With r²SCAN+rVV10, we obtain for NaCaSiO3(OH) [P21] a formation energy from the elements of -2.67 eV atom⁻¹.
Calculations on rhombohedral Ti3B4C [R-3m] with DFT-r2SCAN yield a total magnetic moment per atom of 0.00 Bohr magnetons per atom.
With r²SCAN+rVV10, we obtain for tetragonal CsRh2Se2 [I4/mmm] a formation energy from the elements of -0.58 eV atom⁻¹.
Calculations on tetragonal KLiSe [P4/nmm] (biaxially strained by -0.75% in the (110) plane) with PET-MAD-S 1.6 (machine-learned potential) yield an average lattice thermal conductivity at 300 K of 3.828 W/mK, a κ_lat ⊥ c at 300 K of 4.586 W/mK, a lattice thermal conductivity κL along c at 300 K of 2.313 W/mK and an average lattice thermal conductivity of the isotopically pure crystal at 300 K of 3.994 W/mK.
Calculations on GdYN2 [R-3m] with DFT-PBE yield a largest atom-resolved magnetic moment of 6.85 μB, a saturation magnetisation μ_0M_s of 1.35 T, a magnitude of the spin polarization at the Fermi level of 99 % and a ferromagnetic stabilization energy relative to the lowest competing magnetic order of 1 meV per magnetic atom.
Calculations on cubic RbCuHgF6 [F-43m] with DFT-r2SCAN yield a crystallographic density Dx of 5.34 g cm⁻³, an energy relative to competing phases of 33 meV/atom and an atomisation energy per atom of 3.12 eV atom⁻¹.
Calculations on tetragonal GdZnSi [I41md] with DFT-r2SCAN yield a crystallographic density Dx of 6.93 g cm⁻³, an energy relative to competing phases of 13 meV/atom, an atomisation energy per atom of 4.06 eV atom⁻¹ and a density of states at the Fermi level of 0.35 per eV per atom.
With DFT-PBE, we obtain for hexagonal CsLa2Au2Si4 [P-6m2] (nonmagnetic calculation) a formation energy from the elements of -0.53 eV atom⁻¹.
With r²SCAN+rVV10, we obtain for fluorite-type nickel disilicide a total magnetic moment per atom of 0.00 Bohr magnetons per atom.
With PBEsol, with the gap widened to HSE06's, we obtain for Pb2TeI2 [P-3m1] (carriers: electrons) an electronic dielectric constant with a scissor shift to the HSE06 band gap of 9.2 and a static relative permittivity εr with the bandgap opened to match HSE06 of 49.2.
With r²SCAN+rVV10, we obtain for orthorhombic TaNS [Pmmn] a formation energy from the elements of -1.20 eV atom⁻¹.
Calculations on tetragonal CsKH2F4 [I422] with DFT-PBEsol yield an average ε∞ of 2.040, a static refractive index n(0) averaged over directions of 1.428 and a Δn (ne − no) of -0.012.
Calculations on trigonal iron(III) oxyfluoride (FeOF) [P31m] with r²SCAN+rVV10 yield a largest atom-resolved magnetic moment of 3.76 μB, a saturation magnetisation μ_0M_s of 0.61 T and a ferromagnetic stabilization energy relative to the lowest competing magnetic order of -345 meV per magnetic atom. When FeOF (P42/mnm) is measured, the ordered moment is 4.8 μB (for Fe, 4.2 K).
With DFT-PBE, we obtain for cubic CaPd3O4 [Pm-3n] a crystallographic density Dx of 7.14 g cm⁻³, an energy relative to competing phases of -92 meV/atom, an atomisation energy per atom of 4.36 eV atom⁻¹ and a density of states at the Fermi level of 0.15 per eV per atom.
With a learned potential, harmonic, on a structure that the potential relaxed and DFT didn't, we obtain for trigonal K2Al2As2O7 [P-3m1] a wavenumber of the lowest-lying q = 0 optical phonon computed with an ML potential (negative for an unstable mode) of 56 cm-1, a highest Γ-point phonon frequency without LO-TO splitting (machine-learning potential) of 1073 cm-1, a lowest vibrational wavenumber among modes that double the unit cell (machine-learned force field, negative when imaginary) of 34 cm-1, a most negative phonon frequency (MLIP, 0 if no imaginary modes) of 0 cm-1, a MLIP maximum phonon frequency of 1100 cm-1 and an average vibrational frequency calculated with a machine-learned force field of 384 cm-1.
With r²SCAN+D4, we obtain for triclinic C4H8PO4N3 [P1] a crystallographic density Dx of 1.72 g cm⁻³ and an energy relative to competing phases of 145 meV/atom.